First-principles data

formula	space group	method	least direct gap within one spin by G0W0 from HSE06 [eV]	splitting of the conduction edge between the spins by G0W0 from HSE06 [eV]	band gap by G0W0 from HSE06 [eV]	splitting of the valence edge between the spins by G0W0 from HSE06 [eV]
TlMnF6	P-1	G0W0 from HSE06	5.11	0.00	5.07	0.00